formula	symmetry	functional	hole mass within layers [m_e]	hole density of states mass [m_e]	effective density of valence states at 300 K [per cm³]	distance to the next valence band of its spin [eV]	distance to the valence top of the other spin [eV]
CuMn5Cl12	C2/m, no. 12	r²SCAN+U+rVV10	5.5	7.6	5.2e+20	0.00	0.53